Computed values

We ran r2SCAN+rVV10 on Ce2LaNa3Se6 (space group C2/m) and found that its m_e* (DOS) is 7.4 m₀, its effective conduction band density of states (300 K) is 5e+20 per cm³, its energy offset of the next same-spin conduction band is 0.00 eV, its hole density-of-states effective mass is 33 m₀, its N_V (300 K) is 4.8e+21 per cm³ and its ΔE to next VB (same spin) is 1.52 eV. When Br4GaNa2Tl (space group P2/m) is calculated with r2SCAN+rVV10, the m_e* (DOS) is 0.75 m₀, the effective conduction band density of states (300 K) is 1.6e+19 per cm³, the energy separation to the next conduction band is 0.06 eV, the hole effective mass is 0.83 m₀, the hole density-of-states effective mass is 1.1 m₀ and the N_V (300 K) is 3e+19 per cm³. We ran r2SCAN+rVV10 on KSO2Br (space group Pmmn) and found that its m_e* (DOS) is 6.1 m₀, its effective conduction band density of states (300 K) is 3.7e+20 per cm³, its energy separation to the next conduction band is 0.00 eV, its hole effective mass is 0.64 m₀, its hole density-of-states effective mass is 8.9 m₀ and its N_V (300 K) is 6.7e+20 per cm³. When SrGeO3 (space group Pm-3m) is calculated with DFT-r2SCAN, the m_e* (DOS) is 0.18 m₀, the effective conduction band density of states (300 K) is 2e+18 per cm³, the hole effective mass is 1.7 m₀, the hole density-of-states effective mass is 4.8 m₀, the N_V (300 K) is 2.6e+20 per cm³ and the splitting of the top two valence bands is 0.00 eV. We ran r2SCAN+rVV10 on C15H19CuN3O2 (space group P-1) and found that its m_e* (DOS) is 18 m₀, its effective conduction band density of states (300 K) is 1.9e+21 per cm³, its energy offset of the next same-spin conduction band is 0.29 eV, its hole density-of-states effective mass is 20 m₀, its N_V (300 K) is 2.3e+21 per cm³ and its ΔE to next VB (same spin) is 0.77 eV. We ran r2SCAN+rVV10 on C15H12CdN4O4 (space group P-1) and found that its m_e* (DOS) is 11 m₀, its effective conduction band density of states (300 K) is 9.5e+20 per cm³, its energy separation to the next conduction band is 0.00 eV, its hole effective mass is 22 m₀, its hole density-of-states effective mass is 11 m₀ and its N_V (300 K) is 9.5e+20 per cm³. We ran r2SCAN+rVV10 on C18H14BrN3O2 (space group P-1) and found that its m_e* (DOS) is 8.5 m₀, its effective conduction band density of states (300 K) is 6.3e+20 per cm³, its energy separation to the next conduction band is 0.03 eV, its hole effective mass is 3.4 m₀, its hole density-of-states effective mass is 5.5 m₀ and its N_V (300 K) is 3.2e+20 per cm³. We ran r2SCAN+rVV10 on C8H16Cl2N2OPtS (space group P-1) and found that its m_e* (DOS) is 11 m₀, its effective conduction band density of states (300 K) is 9.7e+20 per cm³, its energy separation to the next conduction band is 0.00 eV, its hole effective mass is 11 m₀, its hole density-of-states effective mass is 8.9 m₀ and its N_V (300 K) is 6.7e+20 per cm³. When RbC4O2N2H3S (space group C2/m) is calculated with DFT-r2SCAN, the m_e* (DOS) is 5.0 m₀, the effective conduction band density of states (300 K) is 2.8e+20 per cm³, the energy separation to the next conduction band is 0.15 eV, the hole effective mass is 2.4 m₀, the hole density-of-states effective mass is 3.9 m₀ and the N_V (300 K) is 1.9e+20 per cm³. We ran r2SCAN+U on FeMoO8Sr4 (space group C2/m) and found that its m_e* (DOS) is 2.9 m₀, its effective conduction band density of states (300 K) is 1.2e+20 per cm³, its energy offset of the next same-spin conduction band is 0.44 eV, its hole effective mass is 7.1 m₀, its hole density-of-states effective mass is 6.8 m₀ and its N_V (300 K) is 4.5e+20 per cm³. When Co2Na5O5 (space group C2/c) is calculated with r2SCAN+U, the m_e* (DOS) is 14 m₀, the effective conduction band density of states (300 K) is 1.3e+21 per cm³, the energy offset of the next same-spin conduction band is 0.00 eV, the hole effective mass is 6.6 m₀, the hole density-of-states effective mass is 4.7 m₀ and the N_V (300 K) is 2.6e+20 per cm³. We ran DFT-r2SCAN on B6CaO18Sr6Zr (space group R-3) and found that its m_e* (DOS) is 6.2 m₀, its effective conduction band density of states (300 K) is 3.8e+20 per cm³, its energy separation to the next conduction band is 0.01 eV, its hole effective mass is 8.6 m₀, its hole density-of-states effective mass is 17 m₀ and its N_V (300 K) is 1.7e+21 per cm³. We ran r2SCAN+rVV10 on Ag2AtF·H2O (space group P21) and found that its m_e* (DOS) is 0.22 m₀, its effective conduction band density of states (300 K) is 2.6e+18 per cm³, its energy separation to the next conduction band is 1.94 eV, its hole effective mass is 0.55 m₀, its hole density-of-states effective mass is 1.4 m₀ and its N_V (300 K) is 4.3e+19 per cm³. When vacancy-ordered double perovskite Cl6PdRb2 is calculated with r2SCAN+rVV10, the m_e* (DOS) is 1.4 m₀, the effective conduction band density of states (300 K) is 4.3e+19 per cm³, the energy separation to the next conduction band is 0.78 eV, the hole effective mass is 1.9 m₀, the hole density-of-states effective mass is 7.4 m₀ and the N_V (300 K) is 5.1e+20 per cm³. When CaGdO(BO3) (space group Pnma) is calculated with DFT-r2SCAN, the m_e* (DOS) is 0.66 m₀, the effective conduction band density of states (300 K) is 1.3e+19 per cm³, the energy offset of the next same-spin conduction band is 0.28 eV, the hole effective mass is 3.7 m₀, the hole density-of-states effective mass is 4.3 m₀ and the N_V (300 K) is 2.2e+20 per cm³. When orthorhombic In2O12W3 is calculated with DFT-r2SCAN, the m_e* (DOS) is 7.7 m₀, the effective conduction band density of states (300 K) is 5.4e+20 per cm³, the energy separation to the next conduction band is 0.00 eV, the hole effective mass is 8.9 m₀, the hole density-of-states effective mass is 6.1 m₀ and the N_V (300 K) is 3.8e+20 per cm³. We ran DFT-r2SCAN on F7Rb2Re (space group C2/c) and found that its m_e* (DOS) is 28 m₀, its effective conduction band density of states (300 K) is 3.8e+21 per cm³, its energy offset of the next same-spin conduction band is 0.06 eV, its hole density-of-states effective mass is 29 m₀, its N_V (300 K) is 3.9e+21 per cm³ and its ΔE to next VB (same spin) is 0.08 eV. When F4FeMg (space group Cmmm) is calculated with r2SCAN+U, the m_e* (DOS) is 2.3 m₀, the effective conduction band density of states (300 K) is 8.6e+19 per cm³, the energy offset of the next same-spin conduction band is 0.17 eV, the hole effective mass is 13 m₀, the hole density-of-states effective mass is 18 m₀ and the N_V (300 K) is 2e+21 per cm³. When CuEr3S7Sn (space group P63) is calculated with DFT-r2SCAN, the m_e* (DOS) is 1.2 m₀, the effective conduction band density of states (300 K) is 3.5e+19 per cm³, the energy separation to the next conduction band is 0.36 eV, the hole effective mass is 1.3 m₀, the hole density-of-states effective mass is 1.9 m₀ and the N_V (300 K) is 6.6e+19 per cm³. When Li8O6Rh (space group R-3) is calculated with DFT-r2SCAN, the m_e* (DOS) is 13 m₀, the effective conduction band density of states (300 K) is 1.2e+21 per cm³, the energy offset of the next same-spin conduction band is 2.05 eV, the hole effective mass is 4.5 m₀, the hole density-of-states effective mass is 4.3 m₀ and the N_V (300 K) is 2.2e+20 per cm³. When ordered Mg0.75Zn0.25Br2 (space group R-3m) is calculated with r2SCAN+rVV10, the m_e* (DOS) is 0.42 m₀, the effective conduction band density of states (300 K) is 6.8e+18 per cm³, the energy separation to the next conduction band is 1.54 eV, the hole effective mass is 2.8 m₀, the hole density-of-states effective mass is 9.1 m₀ and the N_V (300 K) is 6.9e+20 per cm³. We ran r2SCAN+U on F6MnSn (space group P312) and found that its m_e* (DOS) is 0.59 m₀, its effective conduction band density of states (300 K) is 1.2e+19 per cm³, its energy offset of the next same-spin conduction band is 1.23 eV, its hole effective mass is 26 m₀, its hole density-of-states effective mass is 17 m₀ and its N_V (300 K) is 1.7e+21 per cm³. We ran r2SCAN+rVV10 on I2K4O (space group I4/mmm) and found that its m_e* (DOS) is 0.36 m₀, its effective conduction band density of states (300 K) is 5.4e+18 per cm³, its energy separation to the next conduction band is 0.99 eV, its hole effective mass is 2.1 m₀, its hole density-of-states effective mass is 6.5 m₀ and its N_V (300 K) is 4.2e+20 per cm³. We ran r2SCAN+rVV10 on As2BiS4 (space group P1) and found that its m_e* (DOS) is 2.4 m₀, its effective conduction band density of states (300 K) is 9.2e+19 per cm³, its energy separation to the next conduction band is 0.18 eV, its hole effective mass is 1.3 m₀, its hole density-of-states effective mass is 1.9 m₀ and its N_V (300 K) is 6.7e+19 per cm³. When SeO2 (space group P41212) is calculated with DFT-r2SCAN, the m_e* (DOS) is 4.4 m₀, the effective conduction band density of states (300 K) is 2.3e+20 per cm³, the energy separation to the next conduction band is 0.24 eV, the hole effective mass is 3.3 m₀, the hole density-of-states effective mass is 3.9 m₀ and the N_V (300 K) is 1.9e+20 per cm³. We ran r2SCAN+rVV10 on Sn2GeS4 (space group P21/m) and found that its m_e* (DOS) is 0.77 m₀, its effective conduction band density of states (300 K) is 1.7e+19 per cm³, its energy separation to the next conduction band is 0.55 eV, its hole effective mass is 0.59 m₀, its hole density-of-states effective mass is 0.97 m₀ and its N_V (300 K) is 2.4e+19 per cm³. When Ac3Cs4LaS8 (space group R-3m) is calculated with r2SCAN+rVV10, the m_e* (DOS) is 1.2 m₀, the effective conduction band density of states (300 K) is 3.2e+19 per cm³, the energy separation to the next conduction band is 0.00 eV, the hole effective mass is 2.0 m₀, the hole density-of-states effective mass is 6.6 m₀ and the N_V (300 K) is 4.3e+20 per cm³. We ran DFT-r2SCAN on Ca(NH2)2 (space group P21/c) and found that its m_e* (DOS) is 0.47 m₀, its effective conduction band density of states (300 K) is 8.2e+18 per cm³, its energy separation to the next conduction band is 2.12 eV, its hole effective mass is 1.7 m₀, its hole density-of-states effective mass is 4.3 m₀ and its N_V (300 K) is 2.2e+20 per cm³. When TaON (space group I41md) is calculated with DFT-r2SCAN, the m_e* (DOS) is 0.57 m₀, the effective conduction band density of states (300 K) is 1.1e+19 per cm³, the energy separation to the next conduction band is 0.97 eV, the hole effective mass is 0.62 m₀, the hole density-of-states effective mass is 1.0 m₀ and the N_V (300 K) is 2.6e+19 per cm³. We ran DFT-r2SCAN on AsCa4NSe (space group I4mm) and found that its m_e* (DOS) is 0.47 m₀, its effective conduction band density of states (300 K) is 8e+18 per cm³, its energy separation to the next conduction band is 0.57 eV, its hole effective mass is 0.67 m₀, its hole density-of-states effective mass is 1.0 m₀ and its N_V (300 K) is 2.7e+19 per cm³. When Br5CaRbZn (space group C2/c) is calculated with r2SCAN+rVV10, the m_e* (DOS) is 0.41 m₀, the effective conduction band density of states (300 K) is 6.6e+18 per cm³, the energy separation to the next conduction band is 0.72 eV, the hole effective mass is 2.8 m₀, the hole density-of-states effective mass is 2.7 m₀ and the N_V (300 K) is 1.1e+20 per cm³. We ran r2SCAN+rVV10 on Ba2Li2PSb (space group P-6m2) and found that its m_e* (DOS) is 1.2 m₀, its effective conduction band density of states (300 K) is 3.2e+19 per cm³, its energy separation to the next conduction band is 0.32 eV, its hole effective mass is 0.47 m₀, its hole density-of-states effective mass is 0.74 m₀ and its N_V (300 K) is 1.6e+19 per cm³.